Calculations on Sc$_{2}$K$_{2}$GeSe$_{5}$ in R3m with r2SCAN+rVV10 yield a conventional cell volume (hexagonal axes, 30 atoms) of 755.4 Å³ and a volume per atom of 25.18 Å³.
With EAM (force field), we obtain for Au$_{2}$PdNi$_{3}$Ta$_{2}$ in C222 a conventional cell volume of 236.8 Å³ and a number of atoms in the cell of 16.
Calculations on Cs3Cu5O4 in C2/m with DFT-r2SCAN yield a conventional cell volume (Z = 2) of 537.6 Å³.
With PET-MAD-S 1.6 (machine-learned potential), we obtain for AgAu$_{4}$Sr in F$\bar{4}$3m a conventional cell volume of 499.7 Å³ and a number of atoms in the cell of 24.
Calculations on AuIrLa$_{2}$ in Pbcm with DFT-r2SCAN yield a conventional cell volume of 417.1 Å³ and a number of formula units Z of 4.
Calculations on Fe$_{3}$GaO$_{6}$ in R3 with PET-OMat-S (machine-learned potential) yield a conventional cell volume (hexagonal axes, 30 atoms) of 314.1 Å³.
Calculations on V$_{5}$CaO$_{7}$ in P2$_{1}$/c with r2SCAN+U yield a conventional cell volume of 540.8 Å³, a number of atoms in the cell of 52 and a volume per atom of 10.40 Å³.
Calculations on 2H-WSe$_{2}$ with r2SCAN+D3(BJ) yield a conventional cell volume (Z = 2) of 123.3 Å³.
With DFT-r2SCAN, we obtain for ZrCs$_{2}$F$_{6}$ in P$\bar{3}$m1 a conventional cell volume of 176.6 Å³ and a number of atoms in the cell of 9.
Calculations on cubic CdSe in F$\bar{4}$3m with DFT-PBEsol yield a conventional cell volume of 224.0 Å³ and a number of atoms in the cell of 8.
With DFT-PBEsol, we obtain for Ga$_{4}$NP$_{2}$As in R3m a conventional cell volume (hexagonal axes, Z = 3) of 443.1 Å³.
Calculations on Au$_{2}$PdBa$_{4}$ in C2/m with DFT-r2SCAN yield a conventional cell volume (14 atoms) of 572.6 Å³.
Calculations on Nb3W2Mo4 in P-3m1 with DFT-PBEsol yield a conventional cell volume of 144.2 Å³ and a number of atoms in the cell of 9.
With DFT-r2SCAN, we obtain for PrAsS in Pnma a conventional cell volume of 279.5 Å³, a number of atoms in the cell of 12 and a volume per atom of 23.29 Å³.
With PET-MAD-S 1.6 (machine-learned potential), we obtain for GaV$_{3}$Ta$_{3}$Ge in R3 a conventional cell volume (hexagonal axes) of 367.0 Å³ and a number of formula units Z of 3.
Calculations on In$_{3}$P$_{2}$As in P3m1 with GFN1-xTB (tight binding) yield a conventional cell volume of 162.3 Å³, a number of atoms in the cell of 6 and a volume per atom of 27.05 Å³.
With DFT-PBEsol, we obtain for Cd$_{4}$Mg$_{2}$S$_{4}$TeSe in Cm a conventional cell volume (24 atoms) of 625.4 Å³.
With MACE-MPA-0 (machine-learned potential), we obtain for GeTe2 in P-3m1 a conventional cell volume (3 atoms) of 83.49 Å³.
Calculations on GaCuRh$_{2}$ in Fm$\bar{3}$m with LDA+SOC yield a conventional cell volume (16 atoms) of 201.4 Å³.
With DFT (LDA), we obtain for Cd$_{2}$MgS$_{3}$ in Immm a conventional cell volume (12 atoms) of 221.9 Å³.
With r2SCAN+rVV10, we obtain for Ca5Cu2Ga2As4S2 in P63mc a conventional cell volume of 648.6 Å³ and a number of formula units Z of 2.
With r2SCAN+rVV10, we obtain for InMg$_{2}$Te$_{2}$I$_{3}$ in P3m1 a conventional cell volume (8 atoms) of 275.4 Å³.
Calculations on Ag$_{4}$CuNi$_{6}$Ir in Imm2 with DFT-r2SCAN (remark: doubtful) yield a conventional cell volume of 315.7 Å³ and a number of atoms in the cell of 24.
With r2SCANh, we obtain for mullite-type PbAlO$_{4}$B a conventional cell volume (Z = 4) of 322.8 Å³.
Calculations on WO3 in P4/nmm with DFT-r2SCAN yield a conventional cell volume of 112.1 Å³ and a number of formula units Z of 2.
Calculations on CoReN2 in P-6m2 with DFT-r2SCAN yield a conventional cell volume of 43.00 Å³ and a number of atoms in the cell of 4.
Calculations on bcc Sr with DFT (LDA) yield a conventional cell volume of 92.62 Å³ and a number of atoms in the cell of 2.
Calculations on MnF$_{3}$ in C2/m with r2SCAN+U yield a conventional cell volume (Z = 6) of 304.1 Å³.
Calculations on B20 RuGe with DFT-r2SCAN yield a conventional cell volume of 114.4 Å³ and a number of formula units Z of 4.
Calculations on SrCdTlH in P4/nmm with rev-vdW-DF2 yield a conventional cell volume (8 atoms) of 183.0 Å³.
With DFT-r2SCAN, we obtain for InCr$_{2}$Nb$_{3}$ in P$\bar{1}$ a conventional cell volume of 1226 Å³ and a number of atoms in the cell of 72.
With PET-OMat-S+D3(BJ) (machine-learned potential), we obtain for In$_{2}$Sc$_{2}$SeS$_{5}$ in Cm a conventional cell volume of 468.8 Å³ and a number of formula units Z of 2.